Computed values

SrMgSi (Pnma), Li on Sr's site, in the growth that favours it most / r²SCAN with HSE06 band edges / formation energy (charge 0, Fermi level at VBM) 0.75 eV / formation energy (charge -1, Fermi level at VBM) 0.76 eV
monoclinic GePdSr (P2$_{1}$/c, No. 14) / DFT-r2SCAN / abs(C$_{Q}$) for Pd 163 MHz / highest nuclear quadrupole resonance frequency of palladium 47.6 MHz / principal component of the electric field gradient at the germanium site 8.35 ×10²¹ V/m² / quadrupole asymmetry parameter for germanium 0.86 / abs(C$_{Q}$) for Ge 39.6 MHz / highest nuclear quadrupole resonance frequency of germanium 6.18 MHz